Calculated properties

[r²SCAN] ZrTi3Co2Pb2 (space group Pm): mean distance from the Pb site to its 9 nearest neighbours = 2.898 Å